[PET-OMAD-S (machine-learned potential)] Hf2In2C (space group R-3m) (remark: without LO-TO splitting): highest Γ-point phonon frequency = 608 1/cm